Simulation summary

compound & symmetry & theory & result \\
\hline
rock-salt zirconium nitride & - & DFT (PBEsol) & volume of the conventional unit cell 94.46 Å³; number of formula units Z 4; volume per atom 11.81 Å³ \\
rhombohedral zirconium disulfide (ZrS$_{2}$) & R-3m & rev-vdW-DF2 & cell volume (hexagonal axes, Z = 3) 207.2 Å³ \\
GdHg3 & P63/mmc & DFT (r2SCAN) & unit cell volume (Z = 2) 190.6 Å³; volume per atom 23.82 Å³ \\
scheelite-type zirconium germanate & - & MACE-MPA-0 (machine-learned potential) & cell volume V (24 atoms) 260.9 Å³ \\